Simulation summary

Compound & Symmetry & Functional & Result \\
\hline
ZrTaNb$_6$ & No. 38 & DFT-r2SCAN & volume of the conventional unit cell 296.9 Å³; number of atoms in the cell 16 \\
Li$_3$SbTe$_4$ & No. 121 & AM05 & volume of the conventional unit cell (Z = 2) 518.6 Å³; volume per atom 32.41 Å³ \\